Task: estimate the r2SCAN meta-GGA result for Na2LiAlF6 (space group P2_1/c, No. 14).
Answer: electron effective mass m_n* (density of states) 0.59 m_0, conduction-band effective DOS at 300 K 1.1e+19 per cm³, gap to the next-higher conduction band 2.82 eV, hole effective mass 15 m_0, valence band DOS mass 24 m_0 and effective density of states for holes at T = 300 K 3e+21 per cm³

Task: estimate the r2SCAN meta-GGA result for Sr8CrRh3O16 (space group I-42m, No. 121).
Answer: crystal density 5.81 g/cm³

Task: estimate the HSE06 hybrid DFT result for Au3GeS4 (space group I-42m, No. 121).
Answer: calculated band gap 0.00 eV

Q: What does r2SCAN+U give for CaV(BO3)2 (space group P-1, No. 2) (at T = 300 K)?
A: The lattice thermal conductivity κ_L of an individual 100 nm crystallite along the a axis is 7.8 W/m-K, the intragrain lattice thermal conductivity along b for a grain size of 100 nm is 7.9 W/m-K and the intragranular κ_lat along the c axis (grain size 100 nm) is 4.7 W/m-K.

Task: estimate the r2SCAN+rVV10 result for P63/mcm Ti5Si3(0001) on P-6m2 LiPd(0001).
Answer: W_sep 3.86 J/m2, minimum atom–atom distance between film and substrate 2.43 Å and contact potential -2.43 eV

Q: What does HSE06 hybrid DFT give for CaYPd4Zn2 (space group P-6m2, No. 187) (remark: doubtful: it includes the strain energy of another functional's geometry)?
A: The formation energy from the elements is -0.84 eV per atom.

Q: What does r2SCAN+rVV10 give for a film of Heusler Co2MnSn (100) on cubic sodium bromide (100) (remark: this method failed a lab check: work of separation)?
A: The W_sep is 0.541 J/m2.

Task: estimate the r2SCAN meta-GGA result for Sr5Sn3 (space group I4/mcm, No. 140) (remark: without LO-TO splitting).
Answer: ω_max(Γ) 166 cm⁻¹

Task: estimate the r2SCAN meta-GGA result for KCoO2 (space group I-42d).
Answer: maximal altermagnetic spin-splitting energy 0.04 eV and E(lowest non-altermagnetic order) − E(lowest altermagnetic order) 72.2 meV per magnetic atom

Q: What does DFT (PBEsol) give for a neutral Cu interstitial in CsNbP2O8 (space group C2/m) (36-atom cell)?
A: The maximum local spin moment is 0.193 μB.

Task: estimate the r2SCAN+rVV10 result for Fr2Mg2Te3 (space group C2/m, No. 12).
Answer: formation energy from the elements -1.18 eV per atom

Q: What does DFT (PBEsol) give for V4InGaC2 (space group P-6m2, No. 187) (superlattice period 3 + 3)?
A: The formation energy from the elements is -0.51 eV per atom.

Q: What does r2SCAN meta-GGA give for Ag2Zr(SeO3)2F2 (space group Cmce, No. 64)?
A: The electron effective mass along a is 0.85 m_0, the effective mass of electrons along the crystallographic c axis is 0.96 m_0 and the electron m* (∥ b) is 1.3 m_0.

Q: What does r2SCAN meta-GGA give for Ca3YSn12 (space group P4/mmm)?
A: The formation energy from the elements is -0.37 eV per atom.

Q: What does r2SCAN meta-GGA give for PrVO4 (space group I41/amd) (at 600 K)?
A: The κ_ph ∥ a is 4.1 W/m-K, the LTC along the b-axis is 4.1 W/m-K and the lattice thermal conductivity along the c axis is 5.5 W/m-K.

Q: What does r2SCAN meta-GGA give for the (110) surface of Zr(C2O4)(OH)2 (space group C2/c) (ending in O over CH)?
A: The tensile surface stress τ averaged over in-plane directions is -0.8 N/m.